| Compound | Space group | Functional | Result |
|---|---|---|---|
| Pd4PtAg4 | I4/mmm | MACE-MPA-0 (machine-learned potential) | conventional cell volume 297.1 Å³; number of atoms in the cell 18 |
| CdAlAsS | R3m | hybrid DFT (HSE06) | conventional cell volume (hexagonal axes, Z = 3) 286.8 Å³ |
| Mn2CSb | P63/mmc | rev-vdW-DF2 | conventional cell volume 104.8 Å³; number of atoms in the cell 8 |
| Cd3PClI2 | Pm | DFT (r2SCAN) | conventional cell volume 239.3 Å³; number of atoms in the cell 7 |